When Pd14Y2B5 (space group I41/amd, No. 141) is calculated with r²SCAN, the optical dielectric constant (real part, 633 nm) is -1.5 and the ε″(633 nm) is 22.
When IrAgBr6 (space group C2/m, No. 12) is calculated with r2SCAN+rVV10, the optical dielectric constant (real part, 633 nm) is 2.3 and the ε″(633 nm) is 1.3.
When AgMgCaSr (space group F-43m, No. 216) is calculated with r²SCAN, the optical dielectric constant (real part, 633 nm) is -3.3 and the ε″(633 nm) is 7.5.
We ran r²SCAN on Sn3InCa4 (space group Pmm2, No. 25) and found that its optical dielectric constant (real part, 633 nm) is 9.5 and its ε″(633 nm) is 14.
We ran r²SCAN on SnAl2La8 (space group Immm, No. 71) and found that its optical dielectric constant (real part, 633 nm) is -8.6 and its ε″(633 nm) is 21.
We ran r²SCAN on MoV4Ti (space group F-43m, No. 216) and found that its optical dielectric constant (real part, 633 nm) is 0.24 and its ε″(633 nm) is 47.
When Hf4BC2 (space group Cmcm) is calculated with r²SCAN, the optical dielectric constant (real part, 633 nm) is 6.0 and the ε″(633 nm) is 17.